r²SCAN predicts that Pt2In2O7 in Fd-3m (at 600 K) has a 50% thermal conductivity accumulation frequency at 100 nm grain size of 80 1/cm and a 90% thermal conductivity accumulation frequency at 100 nm grain size of 203 1/cm.

r²SCAN predicts that PtSnSe in No. 29 (300 K) has a 50% thermal conductivity accumulation frequency at 100 nm grain size of 59 1/cm and a 90% thermal conductivity accumulation frequency at 100 nm grain size of 110 1/cm.

r²SCAN+rVV10 gives NbSe2Br2 in No. 12 (300 K) a 50% thermal conductivity accumulation frequency at 100 nm grain size of 44 1/cm and a 90% thermal conductivity accumulation frequency at 100 nm grain size of 84 1/cm.

r²SCAN+U gives MnGaTaO6 in No. 102 (600 K) a 50% thermal conductivity accumulation frequency at 100 nm grain size of 91 1/cm and a 90% thermal conductivity accumulation frequency at 100 nm grain size of 300 1/cm.

r²SCAN+rVV10 gives CsLuS2 in No. 194 (300 K) a 50% thermal conductivity accumulation frequency at 100 nm grain size of 63 1/cm and a 90% thermal conductivity accumulation frequency at 100 nm grain size of 114 1/cm.

r²SCAN gives Cu6TiMoSe8 in No. 111 (600 K) a 50% thermal conductivity accumulation frequency at 100 nm grain size of 41 1/cm and a 90% thermal conductivity accumulation frequency at 100 nm grain size of 74 1/cm.

r²SCAN+rVV10 predicts that SnGe2As3 in No. 12 (600 K) has a 50% thermal conductivity accumulation frequency at 100 nm grain size of 54 1/cm and a 90% thermal conductivity accumulation frequency at 100 nm grain size of 101 1/cm.

r²SCAN predicts that Y2P4O13 in No. 20 (300 K) has a 50% thermal conductivity accumulation frequency at 100 nm grain size of 56 1/cm and a 90% thermal conductivity accumulation frequency at 100 nm grain size of 240 1/cm.

r²SCAN+rVV10 predicts that Cu2MoSe4 in No. 111 (600 K) has a 50% thermal conductivity accumulation frequency at 100 nm grain size of 46 1/cm and a 90% thermal conductivity accumulation frequency at 100 nm grain size of 98 1/cm.

r²SCAN gives BeAl2S4 in No. 121 (600 K) a 50% thermal conductivity accumulation frequency at 100 nm grain size of 100 1/cm and a 90% thermal conductivity accumulation frequency at 100 nm grain size of 199 1/cm.

r²SCAN+rVV10 predicts that Y2MgTe4 in No. 12 (600 K) has a 50% thermal conductivity accumulation frequency at 100 nm grain size of 43 1/cm and a 90% thermal conductivity accumulation frequency at 100 nm grain size of 101 1/cm.

r²SCAN+U predicts that Ba2NiTe4O10Cl2 in P-1 (at 300 K) has a 50% thermal conductivity accumulation frequency at 100 nm grain size of 43 1/cm and a 90% thermal conductivity accumulation frequency at 100 nm grain size of 284 1/cm.

r²SCAN predicts that niobyl phosphate in No. 85 (600 K) has a 50% thermal conductivity accumulation frequency at 100 nm grain size of 126 1/cm and a 90% thermal conductivity accumulation frequency at 100 nm grain size of 823 1/cm.

r²SCAN predicts that CaCuMg14O16 in No. 47 (300 K) has a 50% thermal conductivity accumulation frequency at 100 nm grain size of 139 1/cm and a 90% thermal conductivity accumulation frequency at 100 nm grain size of 358 1/cm.

r²SCAN predicts that BaGeB2S6 in No. 1 (300 K) has a 50% thermal conductivity accumulation frequency at 100 nm grain size of 55 1/cm and a 90% thermal conductivity accumulation frequency at 100 nm grain size of 230 1/cm.

r²SCAN+U gives CoSn(BO3)2 in R-3 (at 300 K) a 50% thermal conductivity accumulation frequency at 100 nm grain size of 113 1/cm and a 90% thermal conductivity accumulation frequency at 100 nm grain size of 268 1/cm.

r²SCAN+U gives La2FeGeO6 in No. 2 (300 K) a 50% thermal conductivity accumulation frequency at 100 nm grain size of 89 1/cm and a 90% thermal conductivity accumulation frequency at 100 nm grain size of 479 1/cm.

r²SCAN gives Ba2SrIrO6 in No. 12 (300 K) a 50% thermal conductivity accumulation frequency at 100 nm grain size of 62 1/cm and a 90% thermal conductivity accumulation frequency at 100 nm grain size of 264 1/cm.

r²SCAN+rVV10 gives BiSiTe3 in No. 162 (600 K) a 50% thermal conductivity accumulation frequency at 100 nm grain size of 29 1/cm and a 90% thermal conductivity accumulation frequency at 100 nm grain size of 71 1/cm.

r²SCAN predicts that ScNbIr2Bi2 in No. 31 (600 K) has a 50% thermal conductivity accumulation frequency at 100 nm grain size of 56 1/cm and a 90% thermal conductivity accumulation frequency at 100 nm grain size of 98 1/cm.

r²SCAN predicts that BaGa4O7 in No. 176 (600 K) has a 50% thermal conductivity accumulation frequency at 100 nm grain size of 71 1/cm and a 90% thermal conductivity accumulation frequency at 100 nm grain size of 274 1/cm.

r²SCAN gives γ-BiB3O6 in P21/c (at 300 K) a 50% thermal conductivity accumulation frequency at 100 nm grain size of 183 1/cm and a 90% thermal conductivity accumulation frequency at 100 nm grain size of 621 1/cm.

r²SCAN+U predicts that Zn2Fe3CrO8 in No. 166 (600 K) has a 50% thermal conductivity accumulation frequency at 100 nm grain size of 90 1/cm and a 90% thermal conductivity accumulation frequency at 100 nm grain size of 234 1/cm.

r²SCAN predicts that LaAgO3 in No. 57 (300 K) has a 50% thermal conductivity accumulation frequency at 100 nm grain size of 71 1/cm and a 90% thermal conductivity accumulation frequency at 100 nm grain size of 183 1/cm.